Computed values

At the r2SCAN+rVV10 level, orthorhombic Mg2CdSeS2 [Cmc2_1] shows a shear modulus of 17.8 GPa, a Young's modulus of 48.3 GPa, a Poisson ratio of 0.36, a density of 3.45 g/cm³, a hydrostatic bulk modulus of 58.0 GPa and a universal anisotropy index of 0.12.

According to r2SCAN+rVV10, tetragonal Sn7Te8 [P4/mmm] has a shear modulus of 19 GPa and a Young's modulus of 50 GPa.